{"formula": "CuAu-ordered GaAlN2", "sg": "P-4m2", "case": "at 12 GPa", "xc": "HSE06+BSE", "589 nm refractive index with excitonic contributions included": 2.304}
{"formula": "NaCaIrH6", "sg": "P4/nmm", "case": "+0.8% biaxial strain in the (001) plane", "xc": "HSE06+BSE", "589 nm refractive index with excitonic contributions included": 2.124}